Task: estimate the r2SCAN+rVV10 with HSE06 band edges result for Zr at the Ho position in orthorhombic CdHoCsTe3 (space group Cmcm).
Answer: zero phonon line (hole capture at charge 0) 1.15 eV, relaxation energy (hole capture at charge 0) 0.29 eV, mean phonon energy (hole capture at charge 0) 15 meV, lower bound on the Huang Rhys factor (hole capture at charge 0) 19.8, classical barrier to nonradiative capture (hole capture at charge 0) 0.63 eV and emission peak if radiative (hole capture at charge 0) 0.86 eV

Task: estimate the r2SCAN with HSE06 band edges result for Mg at the Sc position in orthorhombic GaScSr2O5 (space group Ima2) (remark: further charges may be stable).
Answer: zero phonon line (electron capture at charge 0) 3.52 eV, relaxation energy (electron capture at charge 0) 1.21 eV, mean phonon energy (electron capture at charge 0) 57 meV, lower bound on the Huang Rhys factor (electron capture at charge 0) 21.2, classical barrier to nonradiative capture (electron capture at charge 0) 1.09 eV and emission peak if radiative (electron capture at charge 0) 2.30 eV

Q: What does r2SCAN+rVV10 with HSE06 band edges give for Ho at the Sb position in monoclinic GeSb4S7 (space group P2_1/m) (crystallographic site 2e, x/a = 0.85, y/b = 0.25, z/c = 0.45) (remark: further charges may be stable)?
A: The zero phonon line (hole capture at charge -2) is 1.20 eV, the relaxation energy (hole capture at charge -2) is 0.42 eV, the mean phonon energy (hole capture at charge -2) is 17 meV, the lower bound on the Huang Rhys factor (hole capture at charge -2) is 24.8, the classical barrier to nonradiative capture (hole capture at charge -2) is 0.36 eV and the emission peak if radiative (hole capture at charge -2) is 0.78 eV.

Q: What does r2SCAN with HSE06 band edges give for Fe at the Mg position in wolframite-type WMgO4 (space group P2/c) (remark: further charges may be stable)?
A: The zero phonon line (hole capture at charge 0) is 3.06 eV, the relaxation energy (hole capture at charge 0) is 0.64 eV, the mean phonon energy (hole capture at charge 0) is 84 meV, the lower bound on the Huang Rhys factor (hole capture at charge 0) is 7.6 and the emission peak if radiative (hole capture at charge 0) is 2.42 eV.

Task: estimate the r2SCAN with HSE06 band edges result for Ti vacancy in Ti3O3N2 (space group Cmcm) (site 4c at 0 0.2 0.25) (remark: further charges may be stable).
Answer: zero phonon line (hole capture at charge 0) 1.60 eV, relaxation energy (hole capture at charge 0) 0.93 eV, mean phonon energy (hole capture at charge 0) 69 meV, lower bound on the Huang Rhys factor (hole capture at charge 0) 13.5, classical barrier to nonradiative capture (hole capture at charge 0) 0.12 eV and emission peak if radiative (hole capture at charge 0) 0.67 eV

Q: What does r2SCAN+rVV10 with HSE06 band edges give for an In vacancy in monoclinic Ga2InTe3 (space group C2/m) (remark: further charges may be stable)?
A: The zero phonon line (hole capture at charge -3) is 1.37 eV, the relaxation energy (hole capture at charge -3) is 0.33 eV, the mean phonon energy (hole capture at charge -3) is 9 meV, the lower bound on the Huang Rhys factor (hole capture at charge -3) is 38.8, the classical barrier to nonradiative capture (hole capture at charge -3) is 0.80 eV and the emission peak if radiative (hole capture at charge -3) is 1.04 eV.

Q: What does r2SCAN with HSE06 band edges give for a S vacancy in monoclinic Y3ONS2 (space group C2/m) (crystallographic site 4i, (x, y, z) = (0.22, 0, 0.15)) (remark: further charges may be stable)?
A: The zero phonon line (electron capture at charge +2) is 1.72 eV, the relaxation energy (electron capture at charge +2) is 0.55 eV, the mean phonon energy (electron capture at charge +2) is 37 meV, the lower bound on the Huang Rhys factor (electron capture at charge +2) is 14.8, the classical barrier to nonradiative capture (electron capture at charge +2) is 0.62 eV and the emission peak if radiative (electron capture at charge +2) is 1.17 eV.

Q: What does r2SCAN+rVV10 with HSE06 band edges give for Sn at the Bi position in monoclinic GaIn2BiS6 (space group P2_1/m)?
A: The zero phonon line (electron capture at charge 0) is 1.61 eV, the relaxation energy (electron capture at charge 0) is 0.40 eV, the mean phonon energy (electron capture at charge 0) is 28 meV, the lower bound on the Huang Rhys factor (electron capture at charge 0) is 14.5, the classical barrier to nonradiative capture (electron capture at charge 0) is 0.90 eV and the emission peak if radiative (electron capture at charge 0) is 1.20 eV.

Q: What does r2SCAN with HSE06 band edges give for Mg vacancy in ilmenite-type MgGeO3 (space group R-3) (remark: further charges may be stable)?
A: The zero phonon line (electron capture at charge -1) is 3.64 eV, the relaxation energy (electron capture at charge -1) is 1.31 eV, the mean phonon energy (electron capture at charge -1) is 67 meV, the lower bound on the Huang Rhys factor (electron capture at charge -1) is 19.4, the classical barrier to nonradiative capture (electron capture at charge -1) is 1.04 eV and the emission peak if radiative (electron capture at charge -1) is 2.33 eV.

Task: estimate the r2SCAN with HSE06 band edges result for N at the S position in trigonal Ca3SeS2 (space group P-3m1).
Answer: zero phonon line (electron capture at charge 0) 2.08 eV, relaxation energy (electron capture at charge 0) 0.83 eV, mean phonon energy (electron capture at charge 0) 28 meV, lower bound on the Huang Rhys factor (electron capture at charge 0) 29.9 and emission peak if radiative (electron capture at charge 0) 1.25 eV

Task: estimate the r2SCAN with HSE06 band edges result for a La vacancy in hexagonal CuLa3SiS7 (space group P6_3) (remark: further charges may be stable).
Answer: zero phonon line (electron capture at charge -2) 1.26 eV, relaxation energy (electron capture at charge -2) 0.38 eV, mean phonon energy (electron capture at charge -2) 22 meV, lower bound on the Huang Rhys factor (electron capture at charge -2) 17.1, classical barrier to nonradiative capture (electron capture at charge -2) 0.50 eV and emission peak if radiative (electron capture at charge -2) 0.88 eV

Task: estimate the r2SCAN with HSE06 band edges result for a Bi self-interstitial in monoclinic Bi14O36Se5 (space group C2).
Answer: zero phonon line (electron capture at charge +2) 2.11 eV and relaxation energy (electron capture at charge +2) 1.61 eV

Q: What does r2SCAN with HSE06 band edges give for a Ga vacancy in rhombohedral Ga4CdAs4Se (space group R3m) (at (0, 0, 0.2), Wyckoff 3a) (remark: further charges may be stable)?
A: The zero phonon line (hole capture at charge 0) is 0.65 eV, the relaxation energy (hole capture at charge 0) is 0.51 eV, the mean phonon energy (hole capture at charge 0) is 12 meV, the lower bound on the Huang Rhys factor (hole capture at charge 0) is 41.9 and the classical barrier to nonradiative capture (hole capture at charge 0) is 0.01 eV.

Task: estimate the r2SCAN+rVV10 with HSE06 band edges result for S vacancy in Ga2TeS2 (space group Cc) (site 4a at 0.19 0.09 0.61).
Answer: zero phonon line (hole capture at charge -1) 1.89 eV, relaxation energy (hole capture at charge -1) 0.48 eV, mean phonon energy (hole capture at charge -1) 20 meV, lower bound on the Huang Rhys factor (hole capture at charge -1) 23.8, classical barrier to nonradiative capture (hole capture at charge -1) 1.02 eV and emission peak if radiative (hole capture at charge -1) 1.40 eV

Q: What does HSE06 give for the Cu interstitial in cassiterite (SnO2)?
A: The zero phonon line (hole capture at charge +1) is 2.26 eV, the relaxation energy (hole capture at charge +1) is 1.10 eV, the mean phonon energy (hole capture at charge +1) is 58 meV, the lower bound on the Huang Rhys factor (hole capture at charge +1) is 18.9, the classical barrier to nonradiative capture (hole capture at charge +1) is 0.30 eV and the emission peak if radiative (hole capture at charge +1) is 1.16 eV.

Q: What does r2SCAN with HSE06 band edges give for Cl at the O position in aragonite CaCO3 (space group Pnma) (direct coordinates 0.1 0.25 0.58, Wyckoff symbol 4c)?
A: The zero phonon line (electron capture at charge 0) is 3.19 eV, the relaxation energy (electron capture at charge 0) is 2.83 eV, the mean phonon energy (electron capture at charge 0) is 72 meV, the lower bound on the Huang Rhys factor (electron capture at charge 0) is 39.6 and the classical barrier to nonradiative capture (electron capture at charge 0) is 0.01 eV.

Task: estimate the r2SCAN with HSE06 band edges result for N at the O position in pyrochlore Y2Ge2O7 (space group Fd-3m) (Wyck. 48f, x/a = 0.42, y/b = 0.12, z/c = 0.12) (remark: further charges may be stable).
Answer: zero phonon line (electron capture at charge 0) 2.81 eV, relaxation energy (electron capture at charge 0) 1.22 eV, mean phonon energy (electron capture at charge 0) 59 meV, lower bound on the Huang Rhys factor (electron capture at charge 0) 20.8 and emission peak if radiative (electron capture at charge 0) 1.59 eV

Task: estimate the r2SCAN+rVV10 with HSE06 band edges result for a W vacancy in hexagonal MoWSe4 (space group P-6m2) (remark: further charges may be stable).
Answer: zero phonon line (electron capture at charge 0) 0.83 eV, relaxation energy (electron capture at charge 0) 0.08 eV, emission peak if radiative (electron capture at charge 0) 0.75 eV and emission width at 300 K (electron capture at charge 0) 0.15 eV

Q: What does r2SCAN with HSE06 band edges give for N at the O position in columbite-type V2ZnO6 (Wyckoff position 8d at (0.08, 0.12, 0.6)) (remark: further charges may be stable)?
A: The zero phonon line (electron capture at charge 0) is 2.00 eV, the relaxation energy (electron capture at charge 0) is 0.77 eV, the mean phonon energy (electron capture at charge 0) is 77 meV, the lower bound on the Huang Rhys factor (electron capture at charge 0) is 10.0, the classical barrier to nonradiative capture (electron capture at charge 0) is 0.50 eV and the emission peak if radiative (electron capture at charge 0) is 1.23 eV.

Task: estimate the r2SCAN with HSE06 band edges result for Cl at the O position in thortveitite-type Sc2Si2O7 (direct coordinates 0 0 0.5, Wyckoff symbol 2c).
Answer: zero phonon line (hole capture at charge 0) 5.51 eV, relaxation energy (hole capture at charge 0) 0.94 eV, mean phonon energy (hole capture at charge 0) 81 meV, lower bound on the Huang Rhys factor (hole capture at charge 0) 11.6, classical barrier to nonradiative capture (hole capture at charge 0) 5.55 eV and emission peak if radiative (hole capture at charge 0) 4.57 eV

Q: What does r2SCAN with HSE06 band edges give for Zr vacancy in Sr2Zr3O8 (space group C2/m) (site 4h at 0 0.26 0.5) (remark: further charges may be stable)?
A: The zero phonon line (electron capture at charge -2) is 2.94 eV.

Task: estimate the HSE06 result for Cr at the Ga position in α-Ga4GeO8 (crystallographic site 4i, (x, y, z) = (0.24, 0, 0.64)).
Answer: zero phonon line (electron capture at charge +1) 3.10 eV, relaxation energy (electron capture at charge +1) 0.97 eV, mean phonon energy (electron capture at charge +1) 87 meV, lower bound on the Huang Rhys factor (electron capture at charge +1) 11.2, classical barrier to nonradiative capture (electron capture at charge +1) 1.16 eV and emission peak if radiative (electron capture at charge +1) 2.13 eV

Task: estimate the r2SCAN with HSE06 band edges result for W at the As position in trigonal CaAs2O6 (space group P-31m) (remark: further charges may be stable).
Answer: zero phonon line (hole capture at charge 0) 3.68 eV

Task: estimate the r2SCAN with HSE06 band edges result for S on F's site in Mg5(BO3)3F (space group Pnma) (remark: further charges may be stable).
Answer: zero phonon line (electron capture at charge 0) 4.37 eV, relaxation energy (electron capture at charge 0) 1.35 eV, mean phonon energy (electron capture at charge 0) 79 meV, lower bound on the Huang Rhys factor (electron capture at charge 0) 17.1 and emission peak if radiative (electron capture at charge 0) 3.02 eV

Q: What does r2SCAN with HSE06 band edges give for Al on the Ca site in orthorhombic Al4CaS7 (space group Pmn2_1)?
A: The zero phonon line (electron capture at charge +1) is 2.37 eV, the relaxation energy (electron capture at charge +1) is 1.18 eV, the mean phonon energy (electron capture at charge +1) is 28 meV, the lower bound on the Huang Rhys factor (electron capture at charge +1) is 41.8, the classical barrier to nonradiative capture (electron capture at charge +1) is 0.30 eV and the emission peak if radiative (electron capture at charge +1) is 1.19 eV.

Task: estimate the r2SCAN with HSE06 band edges result for a Na vacancy in orthorhombic Na2RbBO3 (space group Pmmn) (remark: further charges may be stable).
Answer: zero phonon line (electron capture at charge 0) 3.45 eV, relaxation energy (electron capture at charge 0) 1.20 eV, mean phonon energy (electron capture at charge 0) 86 meV, lower bound on the Huang Rhys factor (electron capture at charge 0) 14.0, classical barrier to nonradiative capture (electron capture at charge 0) 1.06 eV and emission peak if radiative (electron capture at charge 0) 2.25 eV

Q: What does r2SCAN with HSE06 band edges give for an O vacancy in triclinic Ba3Nb2O18P4 (space group P-1) (crystallographic site 2i, (x, y, z) = (0.05, 0.19, 0.22)) (remark: further charges may be stable)?
A: The zero phonon line (hole capture at charge +1) is 3.00 eV, the relaxation energy (hole capture at charge +1) is 1.26 eV, the mean phonon energy (hole capture at charge +1) is 85 meV, the classical barrier to nonradiative capture (hole capture at charge +1) is 0.60 eV, the emission peak if radiative (hole capture at charge +1) is 1.73 eV and the emission width at 300 K (hole capture at charge +1) is 0.80 eV.

Task: estimate the r2SCAN with HSE06 band edges result for Ga at the Be position in wurtzite BeTe (space group P6_3mc).
Answer: zero phonon line (hole capture at charge 0) 1.94 eV, relaxation energy (hole capture at charge 0) 0.22 eV, mean phonon energy (hole capture at charge 0) 33 meV, lower bound on the Huang Rhys factor (hole capture at charge 0) 6.8, classical barrier to nonradiative capture (hole capture at charge 0) 3.30 eV and emission peak if radiative (hole capture at charge 0) 1.71 eV

Task: estimate the r2SCAN with HSE06 band edges result for Cr on Mg's site in BaMg5As4 (space group P-3m1) (site 2d at 1/3 2/3 0.21).
Answer: zero phonon line (hole capture at charge -1) 0.85 eV, relaxation energy (hole capture at charge -1) 0.28 eV, mean phonon energy (hole capture at charge -1) 23 meV, lower bound on the Huang Rhys factor (hole capture at charge -1) 12.0, classical barrier to nonradiative capture (hole capture at charge -1) 0.29 eV and emission peak if radiative (hole capture at charge -1) 0.57 eV

Task: estimate the HSE06 result for Al at the Si position in low quartz (SiO2) (remark: further charges may be stable).
Answer: zero phonon line (electron capture at charge 0) 6.45 eV, relaxation energy (electron capture at charge 0) 1.31 eV, mean phonon energy (electron capture at charge 0) 93 meV, lower bound on the Huang Rhys factor (electron capture at charge 0) 14.2, classical barrier to nonradiative capture (electron capture at charge 0) 5.01 eV and emission peak if radiative (electron capture at charge 0) 5.13 eV

Q: What does r2SCAN with HSE06 band edges give for interstitial Al in LaAlO3 (space group Cmcm) (remark: further charges may be stable)?
A: The zero phonon line (hole capture at charge +1) is 4.22 eV, the relaxation energy (hole capture at charge +1) is 1.33 eV, the mean phonon energy (hole capture at charge +1) is 64 meV, the lower bound on the Huang Rhys factor (hole capture at charge +1) is 20.7, the classical barrier to nonradiative capture (hole capture at charge +1) is 1.57 eV and the emission peak if radiative (hole capture at charge +1) is 2.89 eV.

Q: What does r2SCAN+rVV10 with HSE06 band edges give for Zn on Mo's site in 2H-MoS2 (space group P63/mmc) (remark: further charges may be stable)?
A: The zero phonon line (hole capture at charge -2) is 1.05 eV, the relaxation energy (hole capture at charge -2) is 0.03 eV, the emission peak if radiative (hole capture at charge -2) is 1.02 eV and the emission width at 300 K (hole capture at charge -2) is 0.09 eV.